Computed values

crystal, space group, case, method, Sn isomer shift δ (vs. CaSnO3 or SnO2) [mm/s], tin quadrupole splitting Δ [mm/s], electric field gradient V_zz at Sn [×10²¹ V/m²], (V_xx − V_yy)/V_zz at the Sn site
In2USnCl8, P-1, 119Sn Mössbauer parameters, r²SCAN+rVV10, 4.31, 0.65, -7.48, 0.59